At the PBE+D3(BJ) level, MgZn₃O₄ (magnesium zinc oxide) in P3m1, No. 156 shows a unit cell volume (8 atoms) of 96.48 Å³ and a volume per atom of 12.06 Å³.

At the BEEF-vdW level, BaMnAs (barium manganese arsenide) in P4/nmm, No. 129 shows a unit cell volume of 164.1 Å³ and a number of atoms in the cell of 6.

According to SCAN+rVV10, CsK₃AuCl₃ (cesium potassium gold chloride) in Pm-3m, No. 221 has a unit cell volume (8 atoms) of 280.8 Å³.

At the HSE06+D3 level, Sn₂O₃H₂ in R-3, No. 148 shows a unit cell volume (hexagonal axes, Z = 12) of 1218 Å³.

At the AM05 level, tetragonal Heusler Rh₂FeSn shows a unit cell volume of 116.2 Å³ and a number of formula units Z of 2.

At the SCAN level, Ta3W5 in Im-3m shows a unit cell volume (Z = 2) of 259.6 Å³.

According to rev-vdW-DF2, Mo2Se3Te in P-6m2 has a unit cell volume of 259.6 Å³ and a number of formula units Z of 2.

At the DFT (PBEsol) level, IrPtCuBe in P4/nmm shows a unit cell volume (Z = 2) of 95.76 Å³ and a volume per atom of 11.97 Å³.

According to HSE06+D3, AlB₃N₂As₂ in Pmm2, No. 25 has a unit cell volume (Z = 1) of 116.1 Å³ and a volume per atom of 14.51 Å³.

According to r2SCAN meta-GGA, Na2BeSiSe4 in Pc has a unit cell volume (16 atoms) of 375.0 Å³.

According to r²SCAN+rVV10, SrCaSi (strontium calcium silicide) in Pnma, No. 62 has a unit cell volume (12 atoms) of 359.3 Å³.

According to r²SCAN+rVV10, AgNbS₂ (silver niobium sulfide) in P6₃mc, No. 186 has a unit cell volume (8 atoms) of 144.0 Å³ and a volume per atom of 18.00 Å³.

According to revPBE, B1 columbium carbide has a unit cell volume of 90.66 Å³ and a number of formula units Z of 4.

At the HSE06 hybrid DFT level, Ni5Ge in P2/m (remark: doubtful: the cells may be in different spin or electronic states, so their differences needn't come from the stated change) shows a unit cell volume of 67.38 Å³, a number of formula units Z of 1 and a volume per atom of 11.23 Å³.

According to HSE06 hybrid DFT, ZnNiGeO4 in P4122 has a unit cell volume (28 atoms) of 285.9 Å³.

According to r2SCAN meta-GGA, CoSi2 in I4/mcm has a unit cell volume of 141.9 Å³ and a number of formula units Z of 4.

At the DFT (PBE) level, MgCdTe2 in P-4m2 shows a unit cell volume of 140.4 Å³ and a number of atoms in the cell of 4.

According to r2SCAN meta-GGA, Al in Fm-3m has a unit cell volume of 63.46 Å³, a number of atoms in the cell of 4 and a volume per atom of 15.86 Å³.

At the r2SCAN meta-GGA level, intermetallic La₂Ni₂Ag₃ in C2/m, No. 12 shows a unit cell volume (Z = 2) of 284.2 Å³ and a volume per atom of 20.30 Å³.

According to r2SCAN meta-GGA, AgZnInSe₃ (silver zinc indium selenide) in C222₁, No. 20 has a unit cell volume of 627.8 Å³ and a number of atoms in the cell of 24.

At the PET-OMat-S (machine-learned potential) level, perovskite-type RbNbO3 in Amm2 shows a unit cell volume (Z = 2) of 147.0 Å³ and a volume per atom of 14.70 Å³.

According to r2SCAN meta-GGA, intermetallic Sr₂AgHg in Amm2, No. 38 has a unit cell volume (Z = 2) of 260.2 Å³ and a volume per atom of 32.53 Å³.

At the DFT-LDA level, CdZnO2 in P4mm shows a unit cell volume (12 atoms) of 138.8 Å³.

According to PET-MAD-S 1.6 (machine-learned potential), Hf₂TiNbN₄ (hafnium titanium niobium nitride) in P2/m, No. 10 has a unit cell volume of 87.46 Å³ and a number of atoms in the cell of 8.